## Zr5Ag (space group P4/mmm)
r2SCAN results
ε2 at 0.5 eV excluding the intraband (Drude) term: 96
ε2 at 0.75 eV excluding the intraband (Drude) term: 59
ε2 at 1 eV excluding the intraband (Drude) term: 47
ε2 at 1.25 eV excluding the intraband (Drude) term: 35
ε2 at 1.5 eV excluding the intraband (Drude) term: 30
ε2 at 2 eV excluding the intraband (Drude) term: 21

## HfAgZn11 (space group C2/m)
r2SCAN results
ε2 at 3 eV excluding the intraband (Drude) term: 24
ε2 at 5 eV excluding the intraband (Drude) term: 5.1

## Mg₂Zr₃NiIr₂Al (space group Amm2)
r2SCAN results
ε2 at 3 eV excluding the intraband (Drude) term: 13
ε2 at 5 eV excluding the intraband (Drude) term: 7.8

## Ti2AlGe3 (space group Amm2)
r2SCAN results
ε2 at 3 eV excluding the intraband (Drude) term: 19
ε2 at 5 eV excluding the intraband (Drude) term: 16

## ScPtGe (space group Pnma)
r2SCAN results
ε2 at 3 eV excluding the intraband (Drude) term: 13
ε2 at 5 eV excluding the intraband (Drude) term: 9.9

## CaAg₂Zn (space group Cmcm)
r2SCAN results
ε2 at 3 eV excluding the intraband (Drude) term: 2.9
ε2 at 5 eV excluding the intraband (Drude) term: 4.3

## TaCuZn (space group I4mm)
r2SCAN results
ε2 at 0.5 eV excluding the intraband (Drude) term: 72
ε2 at 0.75 eV excluding the intraband (Drude) term: 48
ε2 at 1 eV excluding the intraband (Drude) term: 23
ε2 at 1.25 eV excluding the intraband (Drude) term: 17
ε2 at 1.5 eV excluding the intraband (Drude) term: 14
ε2 at 2 eV excluding the intraband (Drude) term: 11

## ZnGa5Al4 (space group I4)
r2SCAN results
ε2 at 3 eV excluding the intraband (Drude) term: 9.0
ε2 at 5 eV excluding the intraband (Drude) term: 2.1